Computed values

r²SCAN predicts that antiperovskite Mn₄N has a plasma frequency of 3.24 eV, a rms Fermi velocity of 3.36 ×10⁵ m/s, a resistivity times mean free path of 16.7 ×10⁻¹⁶ Ω m² and a spin polarisation of current of 14 %.
r²SCAN predicts that Al3BP3As [Pmm2] (+1% biaxial strain in the (001) plane, other dimensions held) has a mean distance to the nearest neighbour of 2.222 Å, a shortest distance from B to its first shell of neighbours of 2.025 Å and a longest distance from B to its first shell of neighbours of 2.171 Å.
r²SCAN predicts that Ho₆Cu₁₆Al₇ [Fm3̄m] has a reflectance (450 nm) of 50 %, a reflectance (550 nm) of 55 %, a reflectance (633 nm) of 63 % and a reflectance (650 nm) of 65 %.
r²SCAN predicts that KAg₂PO₃S [Cm] has an electron effective mass of 0.34 electron masses.